compound; space group; theory; result
NaCl-type PaAs; -; PBEsol, fully quasi-harmonic; mean linear thermal expansion coefficient at 300 K (full QHA, PBEsol) 6.4 ppm/°C
lutetium oxybromide; No. 129; HSE06+D3; magnetization M 0.00 μB/atom